V4La3O12 (space group I4/mmm, #139)
functional: r²SCAN
magnetic moment: 0.00 μB/formula unit

GaAlP2O8 (space group C2, #5)
functional: r²SCAN
total spin moment: 0.00 μB per formula unit

Ga2NaKTe4 (space group C2/c, #15)
functional: r2SCAN+rVV10
total magnetic moment per formula unit: 0.00 μB

MnTi3S6 (space group R-3, #148)
functional: HSE
net moment: 3.06 μB/formula unit

TlIn2F7 (space group Cmmm)
functional: r2SCAN+rVV10
net moment per formula unit: 0.00 μB

K3ScP2O8 (space group P-3m1, #164)
functional: r2SCAN+rVV10
total spin moment per formula unit: 0.00 μB

Cu5Co6Nb (space group Cmmm, #65)
functional: r²SCAN
remark: doubtful: it relaxed to a cell whose proportions differ from the given one's by over 8%; another spin order may be lower
total magnetic moment: 9.88 μB per formula unit

Fe5B2As (space group I4/mcm, #140)
functional: r²SCAN
total magnetization: 0.00 μB per formula unit

ZrCrF6 (space group Fm-3m, #225)
functional: GGA-PBE
remark: another spin order may be lower
total magnetic moment: 4.0 μB/formula unit

Al4Mg8Ba (space group I4/mmm, #139)
functional: r²SCAN
net magnetic moment per f.u.: 0.00 Bohr magnetons

Ti5Mg2C3 (space group R-3m, #166)
functional: r²SCAN
net magnetic moment: 0.00 μB per formula unit

CrCaP2O7 (space group P-1, #2)
functional: r2SCAN+U
net magnetic moment: 4.00 μB/formula unit